DFT results

L21 Fe2TiGe
functional: DFT (r2SCAN)
density: 8.18 g/cm³
cohesive energy: 4.76 eV/atom

ordered HgTe0.25Se0.75 in P-43m
functional: PET-OMAD-S (machine-learned potential)
bulk modulus: 47 GPa

Sc2InCl4F3 in P2/m
functional: hybrid DFT (HSE06)
bulk modulus in HSE06: 22 GPa
shear modulus in HSE06: 13 GPa
Young's modulus in HSE06: 33 GPa

P2O5 in P321
functional: r²SCAN+rVV10
bulk modulus: 42 GPa
experimental value: P2O5 (amorphous): bulk modulus 24.8 GPa (293 K)

KCu3S2 in P63/mmc
functional: hybrid DFT (HSE06)
net magnetic moment: 0.0 μB per atom

Pr2ScPt2 in C2/m
functional: DFT (r2SCAN)
remark: 4f moments left out
net magnetic moment: 0.1 μB per atom

KIn2 in Imma
functional: DFT (r2SCAN)
density: 4.66 g/cm³
energy above competing phases: -4 meV/atom
cohesive energy: 2.16 eV/atom
states at Fermi level: 0.63 per eV per atom

Cs3PdH4F in P4/mmm
functional: r²SCAN+rVV10
net magnetic moment: 0.0 μB per atom

rutile tin(IV) oxide, Cl_O, 1 in 32
functional: DFT (PBEsol)
calculated widest gap near the Fermi level: 0.617 eV
calculated gap between filled and empty levels: 0.000 eV
experimental value: undoped SnO2 (P42/mnm): band gap 3.62 eV (300 K)

RbAs in P212121
functional: DFT (PBE)
density: 3.65 g/cm³
energy above competing phases: -17 meV/atom
cohesive energy: 2.30 eV/atom

CaSi2H4I2 in Fmm2
functional: rev-vdW-DF2
net magnetic moment: 0.0 μB per atom

rubidium dititanate in C2/m
functional: r²SCAN+rVV10
density: 3.43 g/cm³
energy above competing phases: 51 meV/atom
cohesive energy: 5.76 eV/atom